First-principles data

formula & symmetry & case & theory & result & experiment \\
\hline
calcium scandium technetium oxide (Ca2ScTcO6) & P21/c, monoclinic & - & r2SCAN & energy above hull 0.0 meV/atom; cohesive energy 6.06 eV/atom; states at Fermi level 0.17 per eV per atom; unenhanced Sommerfeld coefficient 4.1 mJ/(mol K²); density 4.46 g/cm³ & - \\
terbium iridium germanide (TbIr2Ge2) & P4/nmm, tetragonal & - & r2SCAN & isochoric heat capacity (50 K) 47.0 J/(mol K); isochoric heat capacity (100 K) 86.0 J/(mol K); isochoric heat capacity (200 K) 112.0 J/(mol K); isochoric heat capacity (298 K) 118.5 J/(mol K); isochoric heat capacity (600 K) 123.0 J/(mol K); isochoric heat capacity (1000 K) 124.0 J/(mol K) & - \\
SrCd2P2 & P-3m1 & - & r2SCAN & vibrational entropy (50 K) 24.5 J/(mol K); vibrational entropy (100 K) 69.0 J/(mol K); vibrational entropy (200 K) 137.0 J/(mol K); vibrational entropy (298 K) 182.5 J/(mol K); vibrational entropy (600 K) 267.0 J/(mol K); vibrational entropy (1000 K) 330.5 J/(mol K) & - \\
Tl2IrBr2Cl4 & C2/m, monoclinic & - & r2SCAN+rVV10 & energy above hull 4 meV/atom; cohesive energy 3.16 eV/atom; states at Fermi level 0.60 per eV per atom; unenhanced Sommerfeld coefficient 12.78 mJ/(mol K²); density 6.38 g/cm³; formation energy with spin-orbit coupling -0.865 eV/atom & - \\
vanadium sulfide (VS) & P63/mmc, hexagonal & - & harmonic phonons (r2SCAN, with PBEsol+U's Born charges) & harmonic heat capacity at 298 K by r2SCAN 44.2 J/(mol K) & - \\
CaAl2SiS6 & P4/ncc, tetragonal & - & r2SCAN, harmonic, at constant volume & harmonic heat capacity at 298 K by r2SCAN 211 J/(mol K) & - \\
Ta-V-Pt compound Ta3V3Pt2 & R32, rhombohedral & - & r2SCAN & energy above hull 6 meV/atom; cohesive energy 6.63 eV/atom; states at Fermi level 0.77 per eV per atom; unenhanced Sommerfeld coefficient 14.48 mJ/(mol K²); density 14.45 g/cm³; formation energy with spin-orbit coupling -0.485 eV/atom & - \\
Mg-Pd-Ga compound Mg3Pd4Ga & I4/mmm, tetragonal & - & r2SCAN & energy above hull 1 meV/atom; cohesive energy 3.76 eV/atom; states at Fermi level 0.40 per eV per atom; unenhanced Sommerfeld coefficient 7.60 mJ/(mol K²); density 7.71 g/cm³ & - \\
hafnium niobium oxide (HfNb2O7) & C2/c, monoclinic & - & PET-MAD, harmonic, on a structure that the potential relaxed and DFT didn't & ratio of the lowest phonon gap's upper edge to its lower (1 if there is no gap) by a learned potential 1; zero-point energy by a learned potential 66.6 meV per atom; vibrational entropy at 298 K by a learned potential 196 J/(mol K) & - \\
Sc-Nb-Ga compound Sc2NbGa3 & Cmmm, orthorhombic & - & r2SCAN & energy above hull 122 meV/atom; cohesive energy 4.32 eV/atom; states at Fermi level 0.57 per eV per atom; unenhanced Sommerfeld coefficient 8.04 mJ/(mol K²); density 6.17 g/cm³ & - \\
calcium magnesium palladium silicide (Ca2MgPd3Si4) & P-4m2, tetragonal & - & r2SCAN & energy above hull 92 meV/atom; cohesive energy 4.32 eV/atom; states at Fermi level 0.40 per eV per atom; unenhanced Sommerfeld coefficient 9.3 mJ/(mol K²); density 4.92 g/cm³ & - \\
K2Au3 & Immm & - & r2SCAN, harmonic, at constant volume & harmonic heat capacity at 298 K by r2SCAN 122.5 J/(mol K) & - \\
CsCdAsO4 & P21/m, monoclinic & - & r2SCAN & isochoric heat capacity (50 K) 49.0 J/(mol K); isochoric heat capacity (100 K) 82.6 J/(mol K); isochoric heat capacity (200 K) 119.0 J/(mol K); isochoric heat capacity (298 K) 138.6 J/(mol K); isochoric heat capacity (600 K) 162.4 J/(mol K); isochoric heat capacity (1000 K) 170.1 J/(mol K) & - \\
BaSrCuO2Se & I4/mmm, tetragonal & biaxially strained by +1% in the (001) plane & PBEsol+DMFT & electronic heat capacity coefficient γ 4.932 mJ/(mol K²) & - \\
cobalt aluminum silicide (Co4Al3Si) & P4/mmm, tetragonal & - & r2SCAN & energy above hull 13 meV/atom; cohesive energy 4.81 eV/atom; states at Fermi level 0.29 per eV per atom; unenhanced Sommerfeld coefficient 5.52 mJ/(mol K²); density 6.45 g/cm³ & - \\
Hf-Zr-Rh-Ir compound HfZrRhIr & F-43m, cubic & - & r2SCAN & energy above hull 92 meV/atom; cohesive energy 7.05 eV/atom; states at Fermi level 0.85 per eV per atom; unenhanced Sommerfeld coefficient 8.04 mJ/(mol K²); density 13.38 g/cm³; formation energy with spin-orbit coupling -0.897 eV/atom & - \\
Y-Cu-Ga compound Y2Cu3Ga5 & P-4m2, tetragonal & - & r2SCAN & energy above hull 27 meV/atom; cohesive energy 3.92 eV/atom; states at Fermi level 0.31 per eV per atom; unenhanced Sommerfeld coefficient 7.3 mJ/(mol K²); density 6.91 g/cm³ & - \\
Sc4BS3 & Cmmm, orthorhombic & - & r2SCAN & energy above hull 21 meV/atom; cohesive energy 5.68 eV/atom; states at Fermi level 0.23 per eV per atom; unenhanced Sommerfeld coefficient 4.40 mJ/(mol K²); density 3.47 g/cm³ & - \\
Sc4HfN4 & I4/m & - & r2SCAN & energy above hull 58 meV/atom; cohesive energy 6.52 eV/atom; states at Fermi level 0.26 per eV per atom; unenhanced Sommerfeld coefficient 5.58 mJ/(mol K²); density 5.97 g/cm³; formation energy with spin-orbit coupling -1.896 eV/atom & - \\
lanthanum iridium palladium antimonide (La2Ir3PdSb4) & P-4m2, tetragonal & - & r2SCAN & energy above hull 8 meV/atom; cohesive energy 5.18 eV/atom; states at Fermi level 0.60 per eV per atom; unenhanced Sommerfeld coefficient 14.2 mJ/(mol K²); density 10.85 g/cm³; formation energy with spin-orbit coupling -0.810 eV/atom & - \\
nickel oxide (NiO) & P42/mmc, tetragonal & - & r2SCAN & mean linear thermal expansion coefficient at 300 K 4.836 10⁻⁶/K; mean Grüneisen parameter at 300 K 0.970; heat capacity at constant pressure at 300 K 36.14 J/(mol K); entropy at 298.15 K 31.70 J/(mol K) & NiO (Fm-3m): linear thermal expansion coefficient = 14 10⁻⁶/K, heat capacity = 44.31 J/(mol K) (298 K), standard entropy = 9.24 cal/(mol K) (298.1 K, low-temperature calorimetry); NiO (trigonal, R-3m): Grüneisen parameter = 1.391 (single crystal, 296 K, ultrasonic pulse) \\
copper scandium zirconium selenide (CuScZrSe4) & Imma, orthorhombic & - & r2SCAN & vibrational entropy (50 K) 28.0 J/(mol K); vibrational entropy (100 K) 88.9 J/(mol K); vibrational entropy (200 K) 186.2 J/(mol K); vibrational entropy (298 K) 250.6 J/(mol K); vibrational entropy (600 K) 369.6 J/(mol K); vibrational entropy (1000 K) 457.8 J/(mol K) & - \\
iron tantalum telluride (FeTaTe4) & C2/m, monoclinic & - & r2SCAN+rVV10 & energy above hull 20 meV/atom; cohesive energy 4.13 eV/atom; states at Fermi level 0.23 per eV per atom; unenhanced Sommerfeld coefficient 3.30 mJ/(mol K²); density 8.07 g/cm³; formation energy with spin-orbit coupling -0.249 eV/atom & density = 8.358 g/cm³ (α, single crystal, 295 K, single-crystal X-ray diffraction) \\
magnesium indium nitride (Mg2InN) & P63/mmc, hexagonal & - & r2SCAN & energy above hull 52 meV/atom; cohesive energy 3.22 eV/atom; states at Fermi level 0.26 per eV per atom; unenhanced Sommerfeld coefficient 2.40 mJ/(mol K²); density 4.34 g/cm³ & - \\